DFT-r2SCAN predicts that SnPb5C2 (space group I-4) has a unit-cell volume of 444.6 Å³ and a number of formula units Z of 2. DFT-r2SCAN gives AlB2-type HfB2 (space group P6/mmm) a unit cell volume (Z = 1) of 29.64 Å³. PET-OMat-S (machine-learned potential) gives TaWIrRh5 (space group Amm2) a volume of the unit cell of 233.6 Å³ and a number of formula units Z of 2. DFT-r2SCAN predicts that CoNi2Pt3 (space group Cmmm) has a cell volume of 316.6 Å³, a number of atoms in the cell of 24 and a volume per atom of 13.19 Å³. DFT-PBE gives KBiHf2O6 (space group Pmm2) a cell volume (10 atoms) of 143.8 Å³. DFT-PBE gives tetragonal CaTiO3 perovskite a unit cell volume of 229.5 Å³ and a number of atoms in the cell of 20. vdW-DF3-opt2 gives LiYS2 (space group R-3m) a conventional cell volume (hexagonal axes, Z = 3) of 238.6 Å³. DFT-PBE gives Sn4Ge8Se3STe8 (space group P3m1) a cell volume of 677.8 Å³ and a number of formula units Z of 1. DFT-PBEsol predicts that WAg2 (space group Immm) has a unit-cell volume of 96.71 Å³ and a number of atoms in the cell of 6. PET-OMat-S+D3(BJ) (machine-learned potential) predicts that CdZn2O3 (space group P3m1) has a unit-cell volume (6 atoms) of 80.94 Å³ and a volume per atom of 13.49 Å³. DFT (LDA) gives MoRh6Sn (space group P4/mmm) a unit-cell volume (8 atoms) of 112.5 Å³. DFT-r2SCAN predicts that La5Ni2As (space group I4/mcm) has a volume of the conventional unit cell of 848.6 Å³, a number of formula units Z of 4 and a volume per atom of 26.52 Å³. DFT-r2SCAN gives CoRu2Ga3 (space group P4/mmm) a unit cell volume (Z = 1) of 77.64 Å³. r²SCAN+U gives Mn9TiO20 (space group C2/m) a unit cell volume (Z = 4) of 1328 Å³. DFT-PBEsol predicts that TaVSe5 (space group I4mm) has a unit cell volume of 507.3 Å³, a number of formula units Z of 2 and a volume per atom of 36.23 Å³. PET-OMat-S (machine-learned potential) predicts that CuPt-ordered In2AsSb (space group R3m) has a conventional cell volume (hexagonal axes) of 397.0 Å³ and a number of formula units Z of 3. DFT-PBEsol gives Sr4HfTiNb2O12 (space group I4/mmm) a cell volume of 514.8 Å³ and a number of formula units Z of 2. MS1 gives Be3Zn2CdSe3Te3 (space group P31m) a unit-cell volume (Z = 1) of 283.4 Å³. PET-OMAD-S (machine-learned potential) gives ZrInSn2 (space group P4/mmm) a unit cell volume of 90.84 Å³, a number of formula units Z of 1 and a volume per atom of 22.71 Å³. DFT-PBE gives Pd5Ni (space group P-3m1) a volume of the unit cell (6 atoms) of 88.33 Å³ and a volume per atom of 14.72 Å³. SevenNet-l3i5 (machine-learned potential) predicts that BeZnGe2Bi4 (space group I-4) has a volume of the conventional unit cell of 492.9 Å³, a number of atoms in the cell of 16 and a volume per atom of 30.81 Å³. optB86b-vdW gives Pd2HgCu3 (space group P4/mmm) a cell volume (Z = 1) of 85.67 Å³. DFT-r2SCAN gives Ti3V3Al2C4 (space group P3m1) a volume of the conventional unit cell of 140.8 Å³, a number of atoms in the cell of 12 and a volume per atom of 11.73 Å³. DFT-PBEsol predicts that SnMo3Se8 (space group R-3) has a unit cell volume (hexagonal axes, Z = 3) of 740.6 Å³. CHGNet 0.3.0 (machine-learned potential) gives cubic GeTe a cell volume of 217.2 Å³ and a number of atoms in the cell of 8. DFT (LDA) gives Ni8Al4BiSb3 (space group Cm) a unit cell volume of 454.2 Å³ and a number of formula units Z of 2. DFT-r2SCAN gives Ta4SiC2 (space group Cmcm) a unit cell volume of 375.8 Å³, a number of formula units Z of 4 and a volume per atom of 13.42 Å³. vdW-DF2 gives EuCdGeS4 (space group Ama2) a unit cell volume of 734.7 Å³ and a number of atoms in the cell of 28. RPBE gives Al5InSb6 (space group P31m) a unit-cell volume of 383.6 Å³ and a number of formula units Z of 1. r²SCAN+rVV10 predicts that Hf2NF2 (space group P-3m1) has a unit-cell volume of 62.15 Å³ and a number of atoms in the cell of 5. r²SCAN+D4 predicts that Heusler Ni2HfGa has a cell volume of 217.1 Å³, a number of formula units Z of 4 and a volume per atom of 13.57 Å³. DFT-PBE predicts that tetragonal HfO2 has a volume of the conventional unit cell (6 atoms) of 67.89 Å³.